Calculated properties

formula, symmetry, system, functional, result
Ca1 Ir5 Ti4, "P4/mmm, tetragonal", -, r²SCAN, Ca 3d PDOS at E_F (states/eV/Ca atom) 0.23; Ti 3d PDOS at E_F (states/eV/Ti atom) 0.96; Ir 5d PDOS at E_F (states/eV/Ir atom) 0.34
Ga2 Ni1 Pt2 Ti1, "Amm2, orthorhombic", -, r2SCAN+rVV10, calculated energy band gap 0.00 eV
Cu3 Mg1 Sc1 Se4, "P-43m, cubic", -, r²SCAN, shear modulus 23.5 GPa; E 62.8 GPa; Poisson coefficient 0.33; ρ_calc 4.86 g cm⁻³; modulus of hydrostatic compression 63.0 GPa; elastic anisotropy index Aᵁ 0.02
Ge1 O8 Sr6, "Fm-3m, cubic", -, r2SCAN shifted to the HSE06 gap, direct absorption edge (α = 10 μm⁻¹) 5.54 eV; coefficient of direct absorption for 589 nm light 0.00 per μm; photovoltaic efficiency limit of a 0.5 μm film from direct optical transitions 1.8 %
AlBrI2, P-1, at 4 GPa, rev-vdW-DF2, calculated lowest direct bandgap 2.399 eV
La6SbTe3S2, C2/m, -, GGA-PBEsol, density of states N(E) averaged over approximately E_F ± 0.4 eV 0.539 states/eV per atom
Ac2O2(O2), C2/m, -, r²SCAN, volume 17.2 Å^3/atom
half-Heusler HfIrSb, "F-43m, cubic", -, r²SCAN, centre of the most intense infrared absorption band 175 cm⁻¹; I_IR of the strongest band 447 km/mol; summed IR intensity ΣI_IR 631 km/mol; highest LO frequency of the IR-active modes 204 cm⁻¹